DFT results

Gd3BiO7 [Cmcm] by DFT-r2SCAN -> energy of formation -2.91 eV per atom
rutile RuO2 by DFT-r2SCAN -> energy of formation -1.18 eV per atom [observed: formation enthalpy = -72.8 kcal/mol (298 K)]
GaSe0.896S0.104 [P63/mmc], chemically disordered alloy by r²SCAN+rVV10 -> energy of formation -0.69 eV per atom
YRh3P [I4mm] by DFT-r2SCAN -> energy of formation -0.99 eV per atom
Ta4Ge3P [C2] by OFR2 -> energy of formation -0.26 eV per atom
SmAg2Zn3 [P6/mmm] by DFT-r2SCAN -> energy of formation -0.30 eV per atom
Zn2SiO4 [I-42m] by DFT-r2SCAN -> energy of formation -2.23 eV per atom [observed: Zn2SiO4 (willemite, R-3): formation enthalpy = -1636.5 kJ/mol, or -2.423 eV/atom (298 K)]
C18H32N8O6PtS4 [P-1] by r²SCAN+rVV10 -> energy of formation -0.28 eV per atom
Ti2VRu3 [P4/mmm] by DFT-r2SCAN -> energy of formation -0.65 eV per atom
ordered Cd0.5Zn0.5CO3 [R-3] by DFT-r2SCAN -> energy of formation -1.54 eV per atom
Li3La2V4O12 [P42/mmc] by DFT-r2SCAN -> energy of formation -2.87 eV per atom
ordered Cd0.4Hg0.6S0.4Te0.6 [R3m] by DFT (LDA) -> energy of formation -0.29 eV per atom
LaCo6Sn4 [P-6m2] by DFT-r2SCAN -> energy of formation 0.02 eV per atom
ordered CsTe0.5S1.5 [P21/c] by r²SCAN+rVV10 -> energy of formation -0.92 eV per atom
Ta2Hf2Ru [I4/mmm] by DFT-r2SCAN -> energy of formation -0.13 eV per atom
Na2HgBrCl3 [Amm2] by PET-OMAD-S+D3(BJ) (machine-learned potential) -> energy of formation -1.39 eV per atom